According to r2SCAN, orthorhombic MgPtSn$_2$ (Cmcm, #63) has a platinum 5d occupation number per atom of 9.1, a mean energy of the filled platinum 5d states measured from the Fermi level of -4.17 eV, a tin 5s occupation number per atom of 1.5, a mean energy of the filled tin 5s states measured from the Fermi level of -7.84 eV, a tin 5p occupation number per atom of 2.9 and a mean energy of the filled tin 5p states measured from the Fermi level of -4.07 eV.
According to r2SCAN, cubic Laves phase ScNi$_2$(210) (ISPIN = 1) has a WF of 3.83 eV.
At the PBEsol level, tetragonal NbWAl (I4mm, #107) (remark: without LO-TO splitting) shows a highest-frequency Γ mode without LO–TO splitting of 341 cm-1.
According to optPBE-vdW, an ordered Cs₀.₅Rb₀.₅SbS₂(100) slab (#5) (11.8 Å thick) has a surface EA of 3.08 eV.